Computed values

r2SCAN+U predicts that Y$_2$Mo$_2$O$_7$ in I4$_1$/a has a mean phonon frequency (Y) of 159 cm-1, a mean phonon frequency (Mo) of 242 cm-1 and a mean phonon frequency (O) of 423 cm-1.

r2SCAN+rVV10 gives SnSb11 in P3m1 a plasma frequency of 3.03 eV, a rms Fermi velocity of 6.73 ×10⁵ m/s, a resistivity times mean free path of 38.2 ×10⁻¹⁶ Ω m², a lowest plasma frequency of 2.68 eV, a highest plasma frequency of 3.19 eV and a resistivity times mean free path along best axis of 34.3 ×10⁻¹⁶ Ω m².

GW (G0W0@r2SCAN) predicts that Al3As2Sb in P63mc has a calculated band gap of 1.46 eV.

r²SCAN predicts that Zr$_5$NbFe$_4$ in P4/mmm has a mean Bader charge (Zr) of 1.13 e, a mean Bader charge (Nb) of -0.68 e and a mean Bader charge (Fe) of -1.25 e.

r2SCAN+U gives a random alloy of Sr2V0.875Ti0.125O4 in I4/mmm a mixing energy of -0.7 meV/atom, an interaction parameter of -0.047 eV per shared site, a net spin moment of 0.00 μB/atom, a density of 5.14 g/cm³ and a volume above Vegard's law of 0.0 %.

PBEsol gives NaLaVO$_4$ in P4/nmm (-0.75% [001] uniaxial strain) (remark: not the ground state) a net moment of 0.11 μB per atom.

r²SCAN predicts that lithium sodium carbonate (NaLiCO$_3$) in P$\bar{6}$2m has a field gradient Vzz (Na) of 1.46 ×10²¹ V/m², a field gradient's asymmetry (Na) of 0.42, a quadrupole coupling size (Na) of 3.67 MHz, a highest NQR line (Na) of 1.89 MHz, a field gradient Vzz (Li) of -0.185 ×10²¹ V/m² and a field gradient's asymmetry (Li) of 0.33.

r²SCAN gives MgCd$_2$F$_6$ in P$\bar{3}$1m a lowest optical phonon at the zone centre (negative if imaginary) of -29.38 cm⁻¹, a mean electronic relative permittivity of 2.345, a long-wavelength refractive index (mean over directions) of 1.531 and a birefringence (extraordinary less ordinary index) of -0.056.

When InSb (F-43m) is measured, the bulk modulus is 47 GPa (zincblende). HSE06 gives zinc-blende InSb in F-43m a bulk modulus of 44 GPa.

r²SCAN gives PtAg$_6$Au$_5$ in C2/m a reflectance (450 nm) of 50 %, a reflectance (550 nm) of 63 %, a reflectance (633 nm) of 72 % and a reflectance (650 nm) of 73 %.

r²SCAN predicts that V$_6$CrRu$_5$ in Immm has a site moments (Cr) of -1.34 μB.

r²SCAN gives BaSrO$_2$ in R$\bar{3}$m a quadrupole coupling size (Sr) of 20.1 MHz, a highest NQR line (Sr) of 3.35 MHz, a field gradient Vzz (O) of -0.079 ×10²¹ V/m², a field gradient's asymmetry (O) of 0.00, a quadrupole coupling size (O) of 0.049 MHz and a highest NQR line (O) of 0.015 MHz.

r2SCAN+rVV10 predicts that P42/mnm SnO2(100) on Fm-3m KCl(100) has a work of separation of 0.326 J/m², a shortest distance across of 2.61 Å and an interface dipole of 1.96 eV.

r²SCAN gives TaFe$_2$Ir in P4/mmm a resistivity times mean free path along worst axis of 9.90 ×10⁻¹⁶ Ω m².

PBEsol predicts that Ag$_2$HgCl$_3$I in P1 has a lowest optical phonon at the zone centre (negative if imaginary) of 23.24 cm⁻¹, a mean electronic relative permittivity of 4.554 and a long-wavelength refractive index (mean over directions) of 2.134.

PBEsol gives Ag$_2$HgZrSTe$_3$ in Cm a lowest optical phonon at the zone centre (negative if imaginary) of 21.76 cm⁻¹.

r2SCAN+U gives Cd$_2$Fe(PO$_4$)$_2$ in P$\bar{1}$ an energy above hull of 17 meV/atom and a density of 4.61 g/cm³.

r²SCAN gives the (001) ScHfZr$_2$ surface in Pnma (d$_{slab}$ = 12.8 Å) a surface energy of 1.84 J/m².

When MgTe (P63mc) is measured, the band gap is 3.49 eV (β, wurtzite, direct). HSE06 gives wurtzite magnesium telluride a calculated band gap of 3.31 eV.

r²SCAN predicts that Y$_2$GaSi$_2$ in P4/mbm has an interband ε2 (0.5 eV) of 38, an interband ε2 (0.75 eV) of 35, an interband ε2 (1 eV) of 27, an interband ε2 (1.25 eV) of 23, an interband ε2 (1.5 eV) of 22 and an interband ε2 (2 eV) of 23.

HSE06 gives CeNF in P4/nmm a calculated least direct gap of 2.56 eV and a calculated band gap with spin-orbit coupling of 2.39 eV.

r2SCAN+rVV10 with HSE06 band edges predicts that the point defect $\mathrm{Be_{B}}$ in BaB$_2$Se$_4$ in Cccm (remark: further charges may be stable) has a transition level above valence band (0/-1) of 0.54 eV and a transition level below conduction band (0/-1) of 2.00 eV.

PET-OMAD-S (machine-learned potential) gives Nb$_2$Pt$_3$ in I4/mmm a shear modulus (Hill average) of 102.4 GPa, a Young's modulus (Hill average) of 265.9 GPa, an elastic constant C11 of 376.1 GPa, an elastic constant C12 of 92.45 GPa, an elastic constant C13 of 171.4 GPa and an elastic constant C33 of 364.1 GPa.

r2SCAN and r2SCAN+rVV10 gives Al$_4$Sb$_3$As in P$\bar{4}$3m (remark: signs depend on the cell's orientation) an ions' part of the Pockels coefficient (r41) of -0.67 pm/V.